First-principles data

Compound & Symmetry & Theory & Result \\
\hline
ZnZr$_{2}$Y & P4mm, #99 & r2SCAN & bare intraband plasma frequency ħω_p 3.16 eV; minimum unscreened plasma energy over polarizations 2.03 eV; first (lowest) plasmon energy 14.80 eV; plasmonic FOM (−Re ε/Im ε) at 633 nm 0.25; solar absorptance at zero transmittance 41 %; VLT (10 nm film) 29 % \\
ZrSc$_{5}$Sb$_{6}$ & C2/m, #12 & r2SCAN+rVV10 & bare intraband plasma frequency ħω_p 3.28 eV; minimum unscreened plasma energy over polarizations 3.21 eV; first (lowest) plasmon energy 15.88 eV; solar absorptance at zero transmittance 56 %; VLT (10 nm film) 28 %; spectral width of the hyperbolic regime 0.00 eV \\